DFT results

1. rhombohedral CrGeS3 (R-3, no. 148): HSE06 computed band gap 2.5 eV
2. trigonal Sc3MgIr8 (P3m1, no. 156): r2SCAN states at Fermi level with spin-orbit coupling 0.54 per eV per atom, cohesive energy with spin-orbit coupling 6.15 eV/atom
3. CuPd5Se8 (F-43m), pair: Cu Pd: a learned potential, in random cells that it relaxed and DFT didn't ordering energy by a learned potential, in cells that it relaxed and DFT didn't 34 meV per atom
4. orthorhombic SrLaSi3 (Cmcm, no. 63): r2SCAN volume 24 Å³ per atom
5. tetragonal MgAs4 (P4_12_12, no. 92), Te_As, Wyckoff site 8b, x = 0.02, y = 0.9, z = 0.13, growth conditions minimizing the defect formation energy: r2SCAN with HSE06 band edges (remark: further charges may be stable) formation energy with Fermi level in mid gap 1.04 eV
6. tetragonal Fr2SnAt2Cl2 (I4/mmm, no. 139): r2SCAN+rVV10 hole mass (in the ab plane) 0.24 m_e
7. AgInSe2 (R3m): r2SCAN+rVV10 elastic constant (C11) 70.2 GPa, elastic constant (C12) 54.9 GPa, elastic constant (C13) 36.0 GPa, elastic constant (C33) 63.8 GPa, elastic constant (C44) 7.6 GPa, elastic constant (C14) -3.4 GPa
8. monoclinic Co8AgPd (C2/m, no. 12): PBEsol+DMFT largest lasting moment of a d shell in the paramagnet 1.074 μB, largest instantaneous moment of a d shell 1.695 μB, mass enhancement of the quasiparticles 2.713